DFT results

SrLa<sub>2</sub>S<sub>2</sub>F<sub>4</sub> (I4/mmm, no. 139), (100)-oriented surface, 6.0 Å slab / HSE06 / calculated smallest direct gap: 2.410 eV
KTlPb<sub>2</sub>Br<sub>6</sub> (R3, no. 146), using the KTlSn<sub>2</sub>Br<sub>6</sub> cell parameters / HSE06 / calculated smallest direct gap: 3.335 eV
FrKNaSb (P-3m1, no. 164) / BLYP+SOC / calculated smallest direct gap: 0.170 eV
Sr<sub>2</sub>CaSe<sub>3</sub> (P-3m1, no. 164) / HSE06 / calculated smallest direct gap: 3.817 eV / hole mass (harmonic mean over directions): 0.424 m_e
BaMg2O3 (Immm), -1.5% biaxial strain in the (010) plane / HSE06 / calculated smallest direct gap: 5.012 eV
In2Al4P3Sb3 (P3m1), on the lattice of In2Ga4P3Sb3 / r2SCAN / calculated smallest direct gap: 0.791 eV
GaBiV<sub>2</sub>O<sub>8</sub> (P-1, no. 2) / PBEsol+U / calculated smallest direct gap: 2.111 eV
Cd<sub>5</sub>ZnSSe<sub>5</sub> (P3m1, no. 156), (0001)-plane biaxial strain: -3%, cell clamped out of plane / PBE0-1/3 / calculated smallest direct gap: 2.841 eV